DFT results

formula	space group	theory	result
Pt2CoPdNi12	Fmm2	DFT (r2SCAN)	cell volume V (64 atoms) 739.2 Å³
Al	-	revPBE	cell volume V (4 atoms) 66.97 Å³
trigonal GaAl2PAs2	P3m1, No. 156	PET-OMat-S (machine-learned potential)	cell volume V 136.0 Å³; number of atoms in the cell 6; volume per atom 22.66 Å³
tetragonal BaTa2P2	I4/mmm, No. 139	r2SCAN+SOC	cell volume V 220.8 Å³; number of atoms in the cell 10
monoclinic CaY2Te2Se2	P2/m, No. 10	r2SCAN+rVV10	cell volume V (7 atoms) 218.5 Å³
Zr2Sn3S2Se8	P3m1	HSE06+D3	cell volume V 386.3 Å³; number of formula units Z 1
rhombohedral Hf3PtS8	R-3m, No. 166	PET-MAD-S 1.6 (machine-learned potential)	cell volume V (hexagonal axes, Z = 3) 802.7 Å³
RhCuAl2	P4/mmm	DFT (r2SCAN)	cell volume V 52.36 Å³; number of atoms in the cell 4